Q: What does DFT (PBEsol) give for the calcium lutetium sulfide Ca2LuS3 [P-3m1] (remark: without LO-TO splitting)?
A: The maximum zone-center phonon frequency (no LO-TO splitting) is 312 cm⁻¹.

Q: What does HSE06+D3 give for ScSeF [C2/m] (+2.25% biaxial strain in the (001) plane, other dimensions held) (remark: without LO-TO splitting)?
A: The maximum zone-center phonon frequency (no LO-TO splitting) is 357 cm⁻¹.